First-principles data

* BaSeS3 (space group P21/m), (001) surface, 6.8 Å film: r²SCAN+D3(BJ) E_vac − E_CBM 3.58 eV
* trigonal ordered Ge0.75Si0.25 (space group P3m1), -1.5% biaxial strain in the (0001) plane: DFT (PBEsol) polycrystalline shear modulus in the Voigt-Reuss-Hill approximation 54.29 GPa, aggregate Young's modulus Y (VRH) 133.9 GPa, elastic constant C11 168.9 GPa, elastic constant C12 50.81 GPa, elastic constant C13 31.56 GPa, elastic constant C33 186.5 GPa
* tetragonal Eu4H3Cl5 (space group P-42m): DFT (PBE) atomic volume 21.1 Å³/atom
* orthorhombic LiFeF4 (space group Cmmm): DFT (PBE) (remark: not the ground state) lowest Γ-point phonon frequency excluding acoustic modes (imaginary reported as negative) 72.55 1/cm
* ScInN2 (space group P-4m2), +2.4% uniaxial strain along [001]: DFT (PBEsol) unit cell dimension a 3.461 angstrom, length of lattice vector c 4.951 angstrom, mass per unit volume 5.258 g/cm^3, average distance from each atom to its closest neighbor 2.110 angstrom, minimum first-shell distance around N 2.091 angstrom, distance from nitrogen to the furthest atom in its first coordination sphere 2.165 angstrom
* orthorhombic cesium tetrachloroferrate(III) (CsFeCl4) (space group Cmcm): r²SCAN+U+rVV10 mass per unit volume 3.07 g/cm^3 [lab value: CsFeCl4 (BaSO4 type, Pnma): density 2.74 g/cm³ (single crystal)]
* triclinic RbTl2SbF6 (space group P1): r²SCAN+rVV10 calculated energy gap 3.89 eV
* trigonal YAl2C2 (space group P-3m1): DFT (PBEsol) square-wire resistivity ρ (w = 8 nm, T = 300 K) 17.7 micro-ohm cm, phonon-limited mass resistivity at room temperature 52.5 μΩ cm g/cm³
* tetragonal Sc2InN3 (space group I4/mmm): DFT (PBEsol) lowest Γ-point phonon frequency excluding acoustic modes (imaginary reported as negative) 133.5 1/cm, directionally averaged lattice thermal conductivity κL at room temperature 15.87 W m-1 K-1, κph(300 K) perpendicular to the c axis 18.51 W m-1 K-1, lattice thermal conductivity in the c direction at room temperature 10.61 W m-1 K-1, directionally averaged lattice thermal conductivity at room temperature without isotope scattering 15.89 W m-1 K-1
* hexagonal PaSi2 (space group P6/mmm): r2SCAN meta-GGA heat of formation -0.52 eV per atom
* monoclinic V4C2N (space group C2), compare: mixture: DFT (PBEsol) PBEsol band gap 0.00 eV
* orthorhombic copper gallium oxide (CuGaO2) (space group Cmc2_1): rev-vdW-DF2 unit cell dimension a 3.201 angstrom, unit-cell parameter b 5.859 angstrom, length of lattice vector c 9.996 angstrom, mass per unit volume 5.855 g/cm^3, average distance from each atom to its closest neighbor 1.888 angstrom, minimum first-shell distance around Ga 1.837 angstrom [lab value: CuGaO2 (R-3m): density 6.034 g/cm³ (X-ray)]
* B1 silver(I) chloride, +1.5% biaxial strain in the (110) plane: DFT (PBEsol) lowest Γ-point phonon frequency excluding acoustic modes (imaginary reported as negative) 96.03 1/cm, mean electronic dielectric constant ε∞ 5.448, long-wavelength index of refraction (isotropic average) 2.334 [lab value: unstrained AgCl (Fm-3m): electronic permittivity 3.97; unstrained AgCl (chlorargyrite, Fm-3m): refractive index 2.07 (at 589 nm, cubic)]
* Mo4CP3 (space group P63/mmc): r2SCAN meta-GGA mass per unit volume 7.45 g/cm^3, decomposition energy ΔEd (compound minus competing phases) 120 meV atom⁻¹, cohesive energy per atom 5.49 eV per atom, density of states at the Fermi level 0.47 per eV per atom
* Ge7Sb2Se10 (space group R-3m): r²SCAN+rVV10 atomic volume 24.6 Å³/atom
* SrLaNi4P4 (space group Cmmm): r2SCAN meta-GGA mass per unit volume 5.93 g/cm^3, decomposition energy ΔEd (compound minus competing phases) 25 meV atom⁻¹, cohesive energy per atom 4.75 eV per atom, density of states at the Fermi level 0.69 per eV per atom